Computed values

When Cd7S4Se3 (No. 160) is calculated with r²SCAN+D4, the volume of the conventional unit cell (hexagonal axes) is 1114 Å³ and the number of atoms in the cell is 42.

When LiScRhSb (No. 216) is calculated with DFT-r2SCAN, the volume of the conventional unit cell (16 atoms) is 263.6 Å³.

We ran TM on LaGaSeS (No. 6) and found that its volume of the conventional unit cell is 93.22 Å³, its number of atoms in the cell is 4 and its volume per atom is 23.30 Å³.

When SrCaZnN2 (No. 63) is calculated with optB88-vdW, the volume of the conventional unit cell (Z = 4) is 357.4 Å³.

When Be2B3C2N7 (P1) is calculated with rev-vdW-DF2, the volume of the conventional unit cell (Z = 3) is 376.7 Å³.

When In2NP (No. 187) is calculated with rev-vdW-DF2, the volume of the conventional unit cell is 99.40 Å³, the number of formula units Z is 1 and the volume per atom is 24.85 Å³.

We ran DFT-PBEsol on Al4SbAs3 (No. 215) and found that its volume of the conventional unit cell is 195.4 Å³, its number of formula units Z is 1 and its volume per atom is 24.42 Å³.

We ran DFT (LDA) on half-Heusler VCoSn and found that its volume of the conventional unit cell is 183.0 Å³ and its number of atoms in the cell is 12.

We ran DFT-HSE06 on SrAgAs (No. 71) and found that its volume of the conventional unit cell (12 atoms) is 305.8 Å³ and its volume per atom is 25.48 Å³.

When Mo3Co3SnGeSi2 (No. 6) is calculated with PET-OMat-S (machine-learned potential), the volume of the conventional unit cell (Z = 1) is 147.7 Å³.

We ran vdW-DF-cx on 1T-platinum disulfide (No. 164) and found that its volume of the conventional unit cell is 52.68 Å³ and its number of atoms in the cell is 3.

When HfZr2Ta3N6 (Pmm2) is calculated with PET-MAD-S 1.6 (machine-learned potential), the volume of the conventional unit cell (Z = 1) is 136.2 Å³ and the volume per atom is 11.35 Å³.